DFT results

Within r2SCAN, SrEr2O4 in Pnma is found to have a formation energy from the elements of -3.71 eV per atom.
Within r²SCAN+rVV10, C11H8F7N2O3PS in Pc is found to have a C 2p electron count per atom (filled states) of 2.6, a barycentre of the filled part of the C 2p band referenced to the valence band edge Ev of -4.90 eV, a H 1s electron count per atom (filled states) of 0.7, a barycentre of the filled part of the H 1s band referenced to the valence band edge Ev of -5.58 eV, a P 3p electron count per atom (filled states) of 1.1 and a barycentre of the filled part of the P 3p band referenced to the valence band edge Ev of -7.38 eV.
The (110) surface of β-manganese monoselenide (MnSe termination above MnSe, from the bulk band edges) was studied in HSE06, where its surface electron affinity equals 3.43 eV.
Within LDA, GaZn2AuY in I-4m2 is found to have a formation energy from the elements of -0.51 eV per atom.
TlYGeSe3 in P21/m was studied in r²SCAN+rVV10, where its energy above the convex hull equals 36 meV/atom, its cohesive energy (E_coh) equals 4.26 eV per atom, its crystallographic density Dx equals 5.80 g/cc and its E_form (SOC) equals -1.090 eV per atom.
Within r2SCAN, PdRhRu in P4/nmm is found to have a formation energy from the elements of 0.04 eV per atom.
Zn4SeS3 in P-43m was studied in r2SCAN, where its highest lattice vibrational frequency equals 331 1/cm, its highest zone-centre LO frequency equals 331 1/cm, its average phonon frequency equals 198 1/cm, its TD derived from the average phonon frequency equals 380 K, its widest phononic band gap equals 40 1/cm and its zero-point vibrational energy equals 36.8 meV/atom.
Au3PdLa in P21/m was studied in r2SCAN, where its electric field gradient Vzz at La equals -8.82 ×10²¹ V/m², its La quadrupolar asymmetry parameter ηQ equals 0.97, its absolute value of the nuclear quadrupole coupling constant of lanthanum equals 43.9 MHz, its highest La NQR frequency equals 8.46 MHz, its electric field gradient Vzz at Pd equals -11.6 ×10²¹ V/m² and its Pd quadrupolar asymmetry parameter ηQ equals 0.30.
V5SiB2 in I4/mcm was studied in r2SCAN, where its width of the energy window where the principal components of Re ε differ in sign equals 0.00 eV, its chroma in the L*a*b* color space equals 3, its CIE 1976 lightness (L*) equals 77, its redness (a*) equals 3, its b* color value (+ yellow, − blue) equals 1 and its minimum principal-axis plasma energy ħω_p,min equals 2.93 eV.
Mg3Te2Se in Cmc21 was studied in HSE06, where its calculated minimum direct energy gap equals 3.31 eV, its calculated SOC-corrected band gap equals 3.07 eV, its crystallographic density Dx equals 3.62 g/cc and its ΔE vs. competing phases equals 8 meV/atom.
Within r2SCAN, GaSr in Cmcm is found to have an absorption cross section per unit volume of a small sphere in water from 400 to 700 nm of 24 μm²/μm³ and an absorption cross section per unit volume of a small sphere in water from 700 to 1350 nm of 7.5 μm²/μm³.
Within CHGNet 0.3.0+D3(BJ) (machine-learned potential), BN in F-43m (+4.5% shear strain between [110] and [001]) is found to have a wavenumber of the lowest-lying optical phonon at the Brillouin zone centre (negative if imaginary) of 690.2 1/cm.
Within r2SCAN, Co3CrHf2 in R-3m is found to have a Fermi-level density of states g(EF) in the presence of SOC of 0.85 per eV per atom and a binding energy per atom relative to free atoms (SOC included) of 5.07 eV per atom.
NiTa4Si in P4/mcc was studied in r2SCAN, where its real part of the dielectric constant at a wavelength of 633 nm equals 5.8 and its imaginary dielectric function ε2(633 nm) equals 26.
Within r2SCAN, ZnMg3Y in P21/m is found to have an ε2^inter(0.5 eV) of 98, an ε2^inter(0.75 eV) of 56, an ε2^inter(1 eV) of 36, an ε2^inter(1.25 eV) of 24, an ε2^inter(1.5 eV) of 21 and an ε2^inter(2 eV) of 18.
K6O5PCl in F-43m was studied in HSE06, where its calculated band-gap energy equals 3.26 eV.
Al3MgSc5 in P63/mcm was studied in r2SCAN, where its electric field gradient Vzz at Mg equals -0.56 ×10²¹ V/m², its Mg quadrupolar asymmetry parameter ηQ equals 0.00, its absolute value of the nuclear quadrupole coupling constant of magnesium equals 2.69 MHz, its highest Mg NQR frequency equals 0.806 MHz, its electric field gradient Vzz at Al equals -1.19 ×10²¹ V/m² and its Al quadrupolar asymmetry parameter ηQ equals 0.23.
NiS6F2 in C2/m was studied in r²SCAN+rVV10, where its rms atomic displacement of nickel per Cartesian direction at 298 K equals 0.128 Å, its rms atomic displacement of sulfur per Cartesian direction at 298 K equals 0.132 Å and its rms atomic displacement of fluorine per Cartesian direction at 298 K equals 0.187 Å.
YRbSTe in R3m was studied in LAK, where its mh* (harmonic average over directions) equals 0.488 m0.
Within r2SCAN, Mg2SrGeSi in I4mm is found to have an ε2^inter(0.5 eV) of 8.6, an ε2^inter(0.75 eV) of 6.2, an ε2^inter(1 eV) of 6.6, an ε2^inter(1.25 eV) of 7.4, an ε2^inter(1.5 eV) of 14 and an ε2^inter(2 eV) of 17.
C2H8IN in C2/m was studied in r²SCAN+D4, where its effective mass of electrons equals 0.80 m0.
V2BC in Amm2 was studied in HSE06, where its shear sound speed (polycrystalline) equals 6.225 km s⁻¹ and its ΘD (elastic) equals 1008 K.
CaHPO3·H2O in P21/c was studied in HSE06, where its electronic part of the relative permittivity (εel) equals 2.50, its real part of the refractive index equals 1.58, its optical birefringence equals 0.036, its optical reflectivity at photon energies below Eg equals 0.051 and its electronic polarizability equals 7.41 Å³ per formula unit.
Within r2SCAN, Mo2SmTlO8 in P4/nnc is found to have an electron DOS mass mde of 2.2 m0, an effective DOS Nc (T = 300 K) of 8e+19 cm⁻³, a ΔE to next CB of 0.00 eV, an effective mass of a hole (m*h) of 2.3 m0, a density-of-states mass md* for holes of 4.6 m0 and an effective DOS Nv (T = 300 K) of 2.5e+20 cm⁻³.
P at the Si position in wurtz-stannite CdLi2SiS4 (under the most favorable growth conditions for the defect) was studied in r²SCAN with HSE06 band edges, where its defect formation energy ΔHD,q (q = +1, EF = EV) equals -1.26 eV, its defect formation energy ΔHD,q (q = 0, EF = EV) equals 1.73 eV, its defect formation energy ΔHD,q (q = -1, EF = EV) equals 4.49 eV and its defect formation energy ΔHD,q (q = -2, EF = EV) equals 8.71 eV.
Negative charge carriers (e⁻) in HgAs2 in P-3m1 was studied in r²SCAN + SOC (remark: The undoped crystal's own electrons and holes change the coefficient by 10 μV/K or more up to 10¹⁸ per cm³ at 300 K, up to 10¹⁹ at 600 K and up to 10²⁰ at 900 K, and the second set's often at heavier doping and lower temperature too. Those values hang on the gap, and on giving electrons and holes the same relaxation time. r2SCAN usually makes a gap too narrow. HSE06 gives these bands a gap of 0.26 eV), where its peak relaxation-time-normalized power factor at 300 K equals 17 ×10¹⁰ W/(m K² s), its peak relaxation-time-normalized power factor at 600 K equals 56 ×10¹⁰ W/(m K² s) and its peak relaxation-time-normalized power factor at 900 K equals 110 ×10¹⁰ W/(m K² s).
SnAg6Sb in Pmm2 was studied in r2SCAN, where its volume equals 19.1 Å³ per atom.
ZnO (zinc monoxide) in P3m1 was studied in r2SCAN, where its modulus of elasticity in shear equals 41.8 GPa, its Young modulus equals 115 GPa, its lateral contraction ratio ν equals 0.37, its crystallographic density Dx equals 5.72 g/cc, its B equals 150 GPa and its universal anisotropy index A^U equals 0.16. As measured, ZnO (P63mc) has a Young's modulus of 120 GPa (303 K) and a density of 5.67 g/cm³ (298 K). As measured, ZnO (hexagonal, P63mc) has a bulk modulus of 143.5 GPa (single crystal, 293 K, Reuss value from single-crystal elastic constants). As measured, ZnO (wurtzite, P63mc) has a Poisson's ratio of 0.357 (single crystal, 293 K, Hill average from single-crystal constants, ultrasonic pulse). As measured, ZnO (zincite, P63mc) has a shear modulus of 44.2 GPa (polycrystal, 298 K, 99% dense, ultrasonic interferometry).
Pa3Sr5O12 in P-62m was studied in r2SCAN, where its formation energy from the elements equals -3.54 eV per atom.
Within r²SCAN+rVV10, C9H10N2O4 in P-1 is found to have a NN H–N separation of 1.01 Å, a NN H–O separation of 1.02 Å, a NN C–H separation of 1.08 Å, a NN O–N separation of 1.23 Å, a NN C–O separation of 1.24 Å and a NN C–N separation of 1.34 Å.
AgAlBr3Cl in P1 was studied in r²SCAN+rVV10, where its mean Bader basin volume V_Bader of Ag equals 24.1 Å^3, its mean Bader basin volume V_Bader of Al equals 5.1 Å^3, its mean Bader basin volume V_Bader of Br equals 38.5 Å^3 and its mean Bader basin volume V_Bader of Cl equals 33.3 Å^3.
amorphous Se-Sb-As-Te (31 at.% Sb, 12 at.% As and 5 at.% Te, balance Se) was studied in r²SCAN+rVV10 (remark: a learned potential made the glass; its conductivities tend to be high), where its Cahill–Pohl κ_min at 300 K equals 0.25 W/(m K), its Cahill–Pohl κ_min(T → ∞) equals 0.25 W/(m K), its P-wave velocity VP equals 2.18 km s⁻¹ and its transverse elastic wave velocity equals 1.15 km s⁻¹.